Simulation summary

## RaCd2P2 (#139)
DFT-PBEsol results
unit-cell volume: 246.0 Å³
number of formula units Z: 2

## KTaO3 (#63)
PW91 results
volume of the conventional unit cell: 406.8 Å³
number of atoms in the cell: 20

## Ta3Nb3Te8 (#174)
r2SCAN+rVV10 results
conventional cell volume: 361.8 Å³
number of atoms in the cell: 14

## FeCo3 (#10)
SevenNet-0 (machine-learned potential) results
unit-cell volume (8 atoms): 84.61 Å³

## Li5Cl4Br (Immm)
PET-OMAD-S (machine-learned potential) results
conventional cell volume: 340.1 Å³
number of atoms in the cell: 20
volume per atom: 17.00 Å³

## Sb3(AsN2)(N3)8 (#2)
r2SCAN+rVV10 results
unit cell volume: 899.4 Å³
number of formula units Z: 2
volume per atom: 14.99 Å³

## SrCuSF (#129)
HSEsol results
cell volume (8 atoms): 130.7 Å³

## Pt3Cu (#187)
DFT-PBEsol results
volume of the conventional unit cell: 57.21 Å³
number of atoms in the cell: 4

## TiO2 (I4/mmm)
DFT-r2SCAN results
volume of the conventional unit cell: 284.6 Å³
number of atoms in the cell: 24
volume per atom: 11.86 Å³

## InGaP2 (#156)
DFT (LDA) results
volume of the conventional unit cell: 177.4 Å³
number of atoms in the cell: 8

## Pt2Al3 (#139)
BEEF-vdW results
cell volume (10 atoms): 151.7 Å³

## HgBa2Ca2Zn3O8 (#123)
PET-OMAD-S (machine-learned potential) results
unit cell volume: 240.8 Å³
number of atoms in the cell: 16

## Ca7Ni12ReO32 (Cm)
r2SCAN+U results
unit-cell volume (104 atoms): 1164 Å³

## SiSe2 (#14)
r2SCAN+rVV10 results
volume of the conventional unit cell: 650.2 Å³
number of atoms in the cell: 24
volume per atom: 27.09 Å³

## W2GeSi3 (#71)
DFT-PBEsol results
conventional cell volume: 329.5 Å³
number of atoms in the cell: 24

## MnAlF5 (#63)
r2SCAN+U results
volume of the conventional unit cell: 338.2 Å³
number of atoms in the cell: 28

## LuHgOS (#67)
DFT-r2SCAN results
cell volume (16 atoms): 301.1 Å³
volume per atom: 18.82 Å³

## rock-salt MgTe
rev-vdW-DF2 results
volume of the conventional unit cell (8 atoms): 210.9 Å³
volume per atom: 26.36 Å³

## Ba2CrRuO6 (#186)
DFT-r2SCAN results
volume of the conventional unit cell (20 atoms): 266.0 Å³

## HfAg2Zn (Fm-3m)
SCAN results
volume of the conventional unit cell: 271.4 Å³
number of formula units Z: 4

## Hf3ZrO8 (#1)
DFT-PBE results
volume of the conventional unit cell: 136.1 Å³
number of formula units Z: 1

## Ca2Ni3CuSiGe (#156)
DFT-r2SCAN results
unit cell volume: 138.7 Å³
number of atoms in the cell: 8

## V3Se2 (#139)
rev-vdW-DF2 results
remark: doubtful: it relaxed to a cell whose proportions differ from the given one's by over 8%
cell volume V: 163.6 Å³
number of formula units Z: 2

## Cs2AuInBr6 (Fm-3m)
MACE-MPA-0 (machine-learned potential) results
cell volume V (Z = 4): 1412 Å³